Computed values

compound & symmetry & case & method & remark & result \\
\hline
C15 TaV$_{2}$ & No. 227 & - & PBE+D3 & - & energy of formation -0.10 eV/atom \\
CuSc6S8 & Fm-3m & - & r2SCAN, from the optical spectrum & - & plasma energy of the free electrons 4.04 eV \\
ε-Cu$_{3}$Sn & No. 59 & start: r²SCAN & G₀W₀@r2SCAN & - & lifetime of electrons at 2 eV by G0W0 19.3 fs; inelastic mean free path of electrons at 2 eV by G0W0 16.8 nm; lifetime of holes at 2 eV by G0W0 21.0 fs; inelastic mean free path of holes at 2 eV by G0W0 8.8 nm; inelastic mean free path of electrons at 5 eV by G0W0 4.3 nm \\
C$_{30}$H$_{40}$FeN$_{2}$S$_{6}$ & No. 2 & - & r2SCAN+rVV10 & - & energy above hull 134 meV/atom; cohesive energy 4.60 eV/atom; density 1.45 g/cm³ \\
amorphous Si$_{0.79}$B$_{0.21}$O$_{1.18}$N$_{0.48}$ & - & - & r2SCAN+rVV10 & a learned potential made the glass & harmonic heat capacity (500 K) 1.01 J/(g K); harmonic heat capacity (600 K) 1.08 J/(g K) \\
K$_{2}$Na$_{4}$Ge$_{2}$O$_{7}$ & No. 4 & - & r²SCAN & - & volume 15.1 Å³/atom \\
Sr$_{2}$MgIrO$_{6}$ & No. 225 & - & r²SCAN & - & calculated band gap 0.21 eV \\
monoclinic zinc tungsten oxide & - & vacancy on the W sublattice & r2SCAN with HSE06 band edges & further charges may be stable & transition level above valence band (-2/-3) 3.31 eV; transition level below conduction band (-2/-3) 1.07 eV; transition level above valence band (-3/-6) 3.39 eV; transition level below conduction band (-3/-6) 1.00 eV \\
AgBi$_{2}$Se$_{3}$F & No. 11 & - & r²SCAN & - & energy above hull 56 meV/atom; cohesive energy 3.00 eV/atom; density 7.51 g/cm³; formation energy with spin-orbit coupling -0.636 eV/atom \\
monoclinic V$_{2}$Se$_{9}$(110) with a CaF2-type NiSi$_{2}$(110) overlayer & - & - & r2SCAN+rVV10 with HSE06 band edges & this method failed a lab check: a barrier's change between two metals on one substrate & electron barrier 0.879 eV; hole barrier 0.655 eV \\
EuIr$_{2}$Si$_{2}$ & No. 139 & - & HSE06 & - & bulk modulus in HSE06 130 GPa; shear modulus in HSE06 104.3 GPa; Young's modulus in HSE06 247 GPa \\
ScNiRu$_{2}$B & No. 123 & - & r²SCAN & - & interband ε2 (0.5 eV) 21; interband ε2 (0.75 eV) 19; interband ε2 (1 eV) 28; interband ε2 (1.25 eV) 29; interband ε2 (1.5 eV) 26; interband ε2 (2 eV) 22 \\
aluminium nitride & - & Be-for-Al substitution adjacent to a Ca-for-Al substitution & r²SCAN & - & transition level above valence band (0/-1) 0.44 eV; transition level above valence band (-1/-2) 1.62 eV \\
V$_{4}$OF$_{11}$ & No. 1 & - & r2SCAN+U & - & nearest neighbours (V–O) 1.65 Å; nearest neighbours (V–F) 1.90 Å \\
sulfurous dichloride & No. 11 & under 2 GPa & HSE03 & - & calculated smallest direct gap 4.407 eV \\
CsCaPmCl6 & P-31c & - & r2SCAN+rVV10 & - & hole mass (in the ab plane) 6.5 m_e; hole mass (along c) 5.6 m_e \\